DFT results

| formula | symmetry | method | result |
|---|---|---|---|
| Cs$_2$MgTiSi$_2$ | P-4m2 | r2SCAN | unit cell volume 188.8 Å³; number of formula units Z 1; volume per atom 31.47 Å³ |
| SrPbRu$_2$O$_6$ | P4/mmm | LAK | unit cell volume 128.3 Å³; number of formula units Z 1 |
| GaAlP2 | P-4m2 | PET-OMAD-S (machine-learned potential) | unit cell volume 81.18 Å³; number of formula units Z 1 |
| K$_8$MnGa$_4$Al$_3$O$_{16}$(OH)$_4$ | P1 | r2SCAN | unit cell volume 563.6 Å³; number of formula units Z 1 |
| RbRhS$_2$ | P-3m1 | PET-OMAD-S (machine-learned potential) | unit cell volume (Z = 1) 83.04 Å³ |
| zinc-blende CdSe | F-43m | LDA | unit cell volume 220.3 Å³; number of formula units Z 4 |
| CuAuZn$_2$Ge$_2$ | R3m | PBEsol | unit cell volume (hexagonal axes, 18 atoms) 305.7 Å³ |
| B2 RhGa | - | HSE06 | unit cell volume (2 atoms) 26.97 Å³; volume per atom 13.48 Å³ |
| ScNiZnAl | F-43m | LDA | unit cell volume (16 atoms) 222.4 Å³ |
| orthorhombic B19 TiNi | - | r2SCAN | unit cell volume (Z = 2) 53.44 Å³; volume per atom 13.36 Å³ |
| SrAg2MnV2O8 | C2/c | HSE06 | unit cell volume (56 atoms) 768.3 Å³ |
| BaSrZrPbO$_6$ | P4$_2$/mmc | PBEsol | unit cell volume 296.6 Å³; number of formula units Z 2 |
| Mo2S3Te | Cm | HSE06+D3 | unit cell volume 233.9 Å³; number of atoms in the cell 12; volume per atom 19.49 Å³ |
| CaGeF6 | Pna21 | HSE06 | unit cell volume (64 atoms) 925.4 Å³; volume per atom 14.46 Å³ |
| Hf4Ta3Hg2B12 | P-3m1 | r2SCAN | unit cell volume 233.1 Å³; number of atoms in the cell 21 |
| Ag$_2$TiF$_8$ | P-3m1 | r2SCAN | unit cell volume 153.1 Å³; number of formula units Z 1 |
| CuRuO$_3$ | P1 | r2SCAN | unit cell volume (Z = 16) 821.6 Å³ |
| hcp In | - | r2SCAN | unit cell volume 53.05 Å³; number of atoms in the cell 2; volume per atom 26.52 Å³ |
| Ti$_2$Mo$_2$Cu | I4/mmm | r2SCAN | unit cell volume 151.5 Å³; number of formula units Z 2; volume per atom 15.15 Å³ |
| Ti3In | Cmcm | LDA | unit cell volume 269.5 Å³; number of formula units Z 4 |
| Ca$_3$Ag$_8$PdV$_{16}$O$_{48}$ | P4 | r2SCANh | unit cell volume (Z = 1) 1072 Å³; volume per atom 14.10 Å³ |
| 2H-ZnSe | - | LDA | unit cell volume (4 atoms) 86.01 Å³ |
| ZnGa$_2$O$_4$ spinel | - | HSE06 | unit cell volume 582.6 Å³; number of atoms in the cell 56 |
| MgCd$_2$HgS$_4$ | P3m1 | PET-MAD-S 1.6+D3(BJ) (machine-learned potential) | unit cell volume (8 atoms) 196.0 Å³ |
| In$_3$NAs$_2$ | P3m1 | SG4 | unit cell volume 281.5 Å³; number of atoms in the cell 12 |
| YPtSb | F-43m | LDA | unit cell volume 271.6 Å³; number of formula units Z 4 |
| MgBeO2 | Cm | MACE-MPA-0 (machine-learned potential) | unit cell volume 152.2 Å³; number of atoms in the cell 16 |
| Cu$_2$Hg$_4$Al$_2$Te$_3$Se$_5$ | Pm | PBEsol | unit cell volume (16 atoms) 429.7 Å³ |
| Mo$_{31}$Rh$_5$Al$_4$ | P4/mmm | r2SCAN | unit cell volume (40 atoms) 607.6 Å³; volume per atom 15.19 Å³ |
| Pb$_2$MoO$_5$ | C2/m | r2SCAN | unit cell volume 560.6 Å³; number of atoms in the cell 32; volume per atom 17.52 Å³ |
| CaZn | Pm-3m | HSE06 | unit cell volume (Z = 1) 51.26 Å³ |
| Na$_5$BrI$_4$ | I4/mmm | HSE06 | unit cell volume 656.6 Å³; number of formula units Z 2 |